Simulation summary

Crystal & Symmetry & Method & Remark & Result \\
\hline
CaK₄Sb₂ & R-3m, rhombohedral & DFT (PBE) & - & volume of the conventional unit cell (hexagonal axes) 1061 Å³; number of atoms in the cell 21; volume per atom 50.51 Å³ \\
Ti2CuSn & P4/mmm & r2SCAN meta-GGA & - & volume of the conventional unit cell (4 atoms) 65.70 Å³ \\
iron vanadate (FeVO₄) & Cmcm, orthorhombic & DFT (PBE) & not the ground state & volume of the conventional unit cell (24 atoms) 296.3 Å³; volume per atom 12.35 Å³ \\
Cl₆LiRb₂Sb & Fm-3m, cubic & r2SCAN meta-GGA & - & volume of the conventional unit cell 1111 Å³; number of atoms in the cell 40; volume per atom 27.77 Å³ \\